Simulation summary

V2CrMnSi (space group R3m, #160) by r²SCAN => density 6.24 g/cm³, energy above competing phases 78 meV/atom, cohesive energy 4.45 eV/atom, states at Fermi level 0.00 per eV per atom
Ag2Ga2TeSe3 (space group C2, #5), holes by r²SCAN + SOC (remark: The undoped crystal's own electrons and holes change the coefficient by 10 μV/K or more up to 10¹⁸ per cm³ at 900 K, and the second set's often at heavier doping and lower temperature too. Those values hang on the gap, and on giving electrons and holes the same relaxation time. r2SCAN usually makes a gap too narrow. HSE06 gives these bands a gap of 1.29 eV) => Seebeck coefficient at 900 K (doping 1e+18 per cm³) 446 μV/K, Seebeck coefficient at 900 K (doping 1e+19 per cm³) 468 μV/K, Seebeck coefficient at 900 K (doping 1e+20 per cm³) 284 μV/K, Seebeck coefficient at 900 K (doping 1e+21 per cm³) 132 μV/K